First-principles data

BaZn2Si2O7 (Cmcm), Si vacancy / r²SCAN with HSE06 band edges / zero-phonon line for electron capture in charge state 0: 2.64 eV / classical electron capture barrier for charge state 0: 0.03 eV
Ca₂Ge₇O₁₆ (P4̄b2), point defect Al_Ge, 4g site at (0.37, 0.87, 0) / HSE / zero-phonon line for electron capture in charge state 0: 4.03 eV / lattice relaxation energy for electron capture by the 0 charge state: 1.48 eV / mean phonon energy ħω for electron capture at q = 0: 63 meV / lower bound on the HR factor for electron capture at charge 0: 23.3 / classical electron capture barrier for charge state 0: 1.11 eV / free-to-bound emission peak (radiative electron capture, initial q = 0): 2.56 eV